Computed values

Within PBEsol, orthorhombic cesium peroxide in Cmce is found to have an average ε$_{∞}$ of 3.393 and a mean long-wavelength refractive index of 1.842.